First-principles data

* Pt7Cu (Fm-3m): DFT (PBEsol) volume of the conventional unit cell (Z = 4) 468.6 Å³